Calculations on VMn11Ga2Al2 (space group #166) with r2SCAN yield a magnetization M of 1.00 μB/atom. With r2SCAN, we obtain for K4ScNp3O12 (space group #229) a ΔHf of -2.96 eV atom⁻¹. Calculations on double perovskite La2ZnTiO6 with r2SCAN yield a lattice thermal conductivity along the most conductive direction at 300 K (BTE, r2SCAN) of 3.59 W/(m K). Calculations on the 2D heterostructure ZrSSe/WSi2N4 with r2SCAN+rVV10 with HSE06 band edges (remark: this method failed a lab check: barrier for holes) yield a valence band discontinuity ΔEv (positive if higher in WSi2N4) of 0.651 eV.